Computed values

According to r2SCAN meta-GGA, Sc4Ni2RhCu intermetallic (R-3m) has an unscreened plasma frequency of 4.98 eV, a root-mean-square Fermi velocity of 5.19 ×10⁵ m/s, a ρ·λ of 10.9 ×10⁻¹⁶ Ω m², a minimum plasma energy ħω_p of 4.90 eV, an ω_p,max of 5.01 eV and a resistivity × MFP along the best axis of 10.8 ×10⁻¹⁶ Ω m².
According to r²SCAN+rVV10, Mn2CrSe6 (C2/m) has an unscreened plasma frequency of 2.16 eV, a root-mean-square Fermi velocity of 3.77 ×10⁵ m/s, a ρ·λ of 42.6 ×10⁻¹⁶ Ω m², a minimum plasma energy ħω_p of 1.52 eV, an ω_p,max of 2.71 eV and a resistivity × MFP along the best axis of 26.2 ×10⁻¹⁶ Ω m².
At the r2SCAN meta-GGA level, ThSc2 intermetallic (R-3m) shows an unscreened plasma frequency of 4.32 eV, a root-mean-square Fermi velocity of 3.72 ×10⁵ m/s, a ρ·λ of 10.6 ×10⁻¹⁶ Ω m², a minimum plasma energy ħω_p of 3.47 eV, an ω_p,max of 4.69 eV and a resistivity × MFP along the best axis of 9.33 ×10⁻¹⁶ Ω m².
At the r2SCAN meta-GGA level, Ba2ScMg3Sn4 intermetallic (P-4m2) shows an unscreened plasma frequency of 3.90 eV, a root-mean-square Fermi velocity of 7.46 ×10⁵ m/s, a ρ·λ of 31.3 ×10⁻¹⁶ Ω m², a minimum plasma energy ħω_p of 1.12 eV, an ω_p,max of 4.72 eV and a resistivity × MFP along the best axis of 23.2 ×10⁻¹⁶ Ω m².